Crystal  Symmetry  Functional  Result
ordered Ta0.5Nb2.5Ir  P-4m2  r²SCAN  imaginary part of the interband dielectric function at 3 eV 21; imaginary part of the interband dielectric function at 5 eV 13
AuSiTe  Pnma  r2SCAN+rVV10  imaginary part of the interband dielectric function at 0.5 eV 2.6; imaginary part of the interband dielectric function at 0.75 eV 4.9; imaginary part of the interband dielectric function at 1 eV 10; imaginary part of the interband dielectric function at 1.25 eV 10; imaginary part of the interband dielectric function at 1.5 eV 11; imaginary part of the interband dielectric function at 2 eV 10
B2 La2 N3 Ni2 Y1  I4/mmm  r²SCAN  imaginary part of the interband dielectric function at 0.5 eV 32; imaginary part of the interband dielectric function at 0.75 eV 13; imaginary part of the interband dielectric function at 1 eV 5.1; imaginary part of the interband dielectric function at 1.25 eV 4.1; imaginary part of the interband dielectric function at 1.5 eV 4.3; imaginary part of the interband dielectric function at 2 eV 6.7
B4 Mg2 Ru5  Pbam  r²SCAN  imaginary part of the interband dielectric function at 0.5 eV 38; imaginary part of the interband dielectric function at 0.75 eV 22; imaginary part of the interband dielectric function at 1 eV 13; imaginary part of the interband dielectric function at 1.25 eV 13; imaginary part of the interband dielectric function at 1.5 eV 17; imaginary part of the interband dielectric function at 2 eV 19
Nb2 S6 Ta1  C2/m  r2SCAN+rVV10  imaginary part of the interband dielectric function at 0.5 eV 9.7; imaginary part of the interband dielectric function at 0.75 eV 7.0; imaginary part of the interband dielectric function at 1 eV 25; imaginary part of the interband dielectric function at 1.25 eV 14; imaginary part of the interband dielectric function at 1.5 eV 14; imaginary part of the interband dielectric function at 2 eV 6.4
As1 Ba1 Pt1  I41md  r2SCAN+rVV10  imaginary part of the interband dielectric function at 0.5 eV 16; imaginary part of the interband dielectric function at 0.75 eV 25; imaginary part of the interband dielectric function at 1 eV 14; imaginary part of the interband dielectric function at 1.25 eV 13; imaginary part of the interband dielectric function at 1.5 eV 15; imaginary part of the interband dielectric function at 2 eV 12
B1 Pd1 Ta1  Cmcm  r²SCAN  imaginary part of the interband dielectric function at 3 eV 18; imaginary part of the interband dielectric function at 5 eV 10
Au15 In2 Y2  R-3m  r²SCAN  imaginary part of the interband dielectric function at 3 eV 9.9; imaginary part of the interband dielectric function at 5 eV 4.8
Au1 Ba2 Pd1 Sb2  P-6m2  r2SCAN+rVV10  imaginary part of the interband dielectric function at 0.5 eV 2.6; imaginary part of the interband dielectric function at 0.75 eV 15; imaginary part of the interband dielectric function at 1 eV 16; imaginary part of the interband dielectric function at 1.25 eV 9.2; imaginary part of the interband dielectric function at 1.5 eV 7.8; imaginary part of the interband dielectric function at 2 eV 12
Ag1 Ca4 Zn1  P4/mmm  r²SCAN  imaginary part of the interband dielectric function at 0.5 eV 52; imaginary part of the interband dielectric function at 0.75 eV 20; imaginary part of the interband dielectric function at 1 eV 15; imaginary part of the interband dielectric function at 1.25 eV 16; imaginary part of the interband dielectric function at 1.5 eV 13; imaginary part of the interband dielectric function at 2 eV 4.4
Cl2 Cs1 Hg1  I4/mmm  r2SCAN+rVV10  imaginary part of the interband dielectric function at 3 eV 1.5; imaginary part of the interband dielectric function at 5 eV 1.5
MgIrCuSn  F-43m  r²SCAN  imaginary part of the interband dielectric function at 0.5 eV 41; imaginary part of the interband dielectric function at 0.75 eV 33; imaginary part of the interband dielectric function at 1 eV 11; imaginary part of the interband dielectric function at 1.25 eV 6.8; imaginary part of the interband dielectric function at 1.5 eV 4.4; imaginary part of the interband dielectric function at 2 eV 7.0
Au15 Sn2 Sr2  R-3m  r²SCAN  imaginary part of the interband dielectric function at 0.5 eV 97; imaginary part of the interband dielectric function at 0.75 eV 53; imaginary part of the interband dielectric function at 1 eV 41; imaginary part of the interband dielectric function at 1.25 eV 33; imaginary part of the interband dielectric function at 1.5 eV 21; imaginary part of the interband dielectric function at 2 eV 12
Ga1 Mn3 Pd4  I4/mmm  r²SCAN  imaginary part of the interband dielectric function at 3 eV 15; imaginary part of the interband dielectric function at 5 eV 6.5
C2 In2 Nb1 Ta3  P3m1  r²SCAN  imaginary part of the interband dielectric function at 3 eV 20; imaginary part of the interband dielectric function at 5 eV 11
Ir2 Sc2 Zn1  Immm  r²SCAN  imaginary part of the interband dielectric function at 0.5 eV 37; imaginary part of the interband dielectric function at 0.75 eV 50; imaginary part of the interband dielectric function at 1 eV 31; imaginary part of the interband dielectric function at 1.25 eV 21; imaginary part of the interband dielectric function at 1.5 eV 17; imaginary part of the interband dielectric function at 2 eV 15
Eu1 Ge2 Li1  Pnma  r²SCAN  imaginary part of the interband dielectric function at 0.5 eV 28; imaginary part of the interband dielectric function at 0.75 eV 20; imaginary part of the interband dielectric function at 1 eV 14; imaginary part of the interband dielectric function at 1.25 eV 12; imaginary part of the interband dielectric function at 1.5 eV 11; imaginary part of the interband dielectric function at 2 eV 10
Ir2Zn5  C2/c  r²SCAN  imaginary part of the interband dielectric function at 3 eV 11; imaginary part of the interband dielectric function at 5 eV 11
Al3 Ni1 Pd1 Rh1 Zr3  P-6  r²SCAN  imaginary part of the interband dielectric function at 3 eV 15; imaginary part of the interband dielectric function at 5 eV 9.5
Ag2 Ga3  P-3m1  r²SCAN  imaginary part of the interband dielectric function at 3 eV 8.1; imaginary part of the interband dielectric function at 5 eV 3.1
Au1 Ni1 Ta6  Pm-3  r²SCAN  imaginary part of the interband dielectric function at 3 eV 15; imaginary part of the interband dielectric function at 5 eV 8.9
Cu1 Y2 Zr1  P4/mmm  r²SCAN  imaginary part of the interband dielectric function at 3 eV 9.9; imaginary part of the interband dielectric function at 5 eV 5.7
Al4 Ca1 Ni2 Sc1  Amm2  r²SCAN  imaginary part of the interband dielectric function at 3 eV 12; imaginary part of the interband dielectric function at 5 eV 8.0
Ge1 Sr1  Cmcm  r²SCAN  imaginary part of the interband dielectric function at 0.5 eV 8.8; imaginary part of the interband dielectric function at 0.75 eV 8.6; imaginary part of the interband dielectric function at 1 eV 7.4; imaginary part of the interband dielectric function at 1.25 eV 4.0; imaginary part of the interband dielectric function at 1.5 eV 6.5; imaginary part of the interband dielectric function at 2 eV 11